Compound	Space group	Theory	Remark	Result
HfSnS4	P-3m1	PET-OMAD-S+D3(BJ) (machine-learned potential)	-	unit cell volume 124.2 Å³; number of formula units Z 1
AgLaSe₃Sr	C2/m	r²SCAN	-	unit cell volume 676.8 Å³; number of formula units Z 4
ZrGe2Si3N8	Pm	GGA-PBEsol	-	volume of the conventional unit cell (14 atoms) 169.9 Å³
B₄CrCuNb₄	P4/m	r²SCAN	-	volume of the conventional unit cell (Z = 1) 114.4 Å³; volume per atom 11.44 Å³
GaGeTe₂Y₄	P2/m	r2SCAN+rVV10	-	conventional cell volume (Z = 1) 219.0 Å³; volume per atom 27.37 Å³
Ce3CBi	Pm-3m	r²SCAN	-	unit cell volume (5 atoms) 130.1 Å³
InIr₄Y₅	P4/mmm	GGA-PBEsol	-	cell volume V (Z = 1) 207.1 Å³; volume per atom 20.71 Å³
TbScGe	I4/mmm	r²SCAN	-	volume of the conventional unit cell 279.6 Å³; number of formula units Z 4
Au₄GePd₄	I4/mmm	MACE-MPA-0 (machine-learned potential)	-	conventional cell volume (18 atoms) 300.1 Å³
w-BN	P6₃mc	GGA-PBE	-	unit-cell volume 23.88 Å³; number of atoms in the cell 4
As₂H₂O₁₀PbRu₂	C2/m	GGA-PBE	not the ground state	unit cell volume 418.6 Å³; number of formula units Z 2
Ba₂O₆TaTi	P4/mmm	PET-OMAD-S (machine-learned potential)	-	unit cell volume (10 atoms) 131.2 Å³